formula & space group & system & functional & remark & result \\
\hline
F-43m SiC(110) on I4/mmm Ba2PbO4(110), fit 2 & - & - & r2SCAN+rVV10 & - & work of separation 2.33 J/m²; shortest distance across 1.39 Å; interface dipole 1.02 eV \\
CuAl2S4 & I-42m & - & DFT (r2SCAN) & - & permittivity at 633 nm (ε1) 2.7; permittivity at 633 nm (ε2) 1.3 \\
ScGaAlN3 & Imm2 & at 5 GPa & DFT (LDA) & - & computed smallest direct gap 1.991 eV \\
Al3PAs2 & I-4m2 & at 1 GPa & DFT (r2SCAN) & doubtful: two programs disagree under PBEsol & lattice thermal conductivity along the c axis at 300 K 48.10 W/(m K) \\